First-principles data

Crystal  Space group  Theory  Result
PbSn2Si3C4Ge2  P1  PBEsol  volume of the conventional unit cell 200.2 Å³; number of formula units Z 1
CoMgSi2O6  C2/c  r2SCAN+U  unit cell volume 409.2 Å³; number of atoms in the cell 40
V4GeSiN2  P-6m2  PBEsol  cell volume 89.05 Å³; number of formula units Z 1
rhombohedral TaAgO3  R3c  vdW-DF-C09  volume of the unit cell (hexagonal axes) 362.0 Å³; number of formula units Z 6
Nb3TaHf4N4  I4mm  r2SCAN  unit cell volume 337.7 Å³; number of atoms in the cell 24
ZnHf4In5  P4/mmm  HSE06  conventional cell volume (10 atoms) 213.1 Å³; volume per atom 21.31 Å³
AgLaSb2O5  P-1  r2SCAN+rVV10  cell volume 1144 Å³; number of atoms in the cell 72; volume per atom 15.89 Å³
Sr6AsN  C2/m  r2SCAN  unit cell volume 640.4 Å³; number of formula units Z 2; volume per atom 40.02 Å³
GaAl3As4  Amm2  PBEsol  unit cell volume (16 atoms) 364.8 Å³
NaLi3B4C4  P-6m2  GAM  conventional cell volume 99.89 Å³; number of atoms in the cell 12
ReV2LiO9  P4/n  r2SCAN  cell volume (Z = 2) 367.4 Å³
GeCO4  Cc  RPBE  cell volume (24 atoms) 286.5 Å³
Be3SnS3Se  Pmm2  LDA  cell volume V 141.8 Å³; number of atoms in the cell 8
Y2ZrN2S2  Pnma  r2SCAN+rVV10  conventional cell volume 495.3 Å³; number of formula units Z 4
In4As3N  P-43m  SevenNet-l3i5 (machine-learned potential)  unit cell volume (Z = 1) 200.5 Å³
Pd8Ge  I4/mmm  r2SCAN+rVV10  conventional cell volume 263.0 Å³; number of formula units Z 2
Ni2IrSe4  Imma  r2SCAN  cell volume V (Z = 4) 515.8 Å³; volume per atom 18.42 Å³
PdFeAc2O6  C2/m  r2SCAN  conventional cell volume (Z = 2) 260.6 Å³
Mg4CsPAs2  P4/mmm  PBEsol  unit cell volume (Z = 1) 205.3 Å³
ZrHfO4  I41/a  PET-MAD-S 1.6 (machine-learned potential)  cell volume V 269.0 Å³; number of atoms in the cell 24
Pt2Nb3Hf3  Pmm2  HSE06  unit-cell volume (8 atoms) 146.0 Å³
NbLi2PO6  R3  LDA  unit cell volume (hexagonal axes) 274.9 Å³; number of formula units Z 3
rhombohedral Sb  R-3m  PET-MAD-S 1.6 (machine-learned potential)  unit cell volume (hexagonal axes, 6 atoms) 190.1 Å³
PdNi3Si4  I4mm  SevenNet-0 (machine-learned potential)  cell volume (Z = 2) 197.3 Å³
Al4GaAs5  Imm2  LDA  unit cell volume 446.1 Å³; number of formula units Z 2; volume per atom 22.30 Å³
PbY3C  Pm-3m  PBEsol  unit cell volume 114.5 Å³; number of atoms in the cell 5
MgPbSSe  P4/mmm  MACE-MPA-0 (machine-learned potential)  volume of the conventional unit cell 99.27 Å³; number of atoms in the cell 4
WPt3S8  P-3m1  rVV10  unit cell volume 232.4 Å³; number of formula units Z 1; volume per atom 19.37 Å³
Li3(BF4)F2  P21/m  PBE  cell volume V 200.0 Å³; number of formula units Z 2
Ga2Cs2TeSe3  P1  r2SCAN  volume of the conventional unit cell 295.8 Å³; number of atoms in the cell 8
MgAu2Ga  Fm-3m  PET-OMat-S (machine-learned potential)  volume of the unit cell (Z = 4) 283.4 Å³
Ga4TeSeS2  P3m1  LDA  unit-cell volume (8 atoms) 186.9 Å³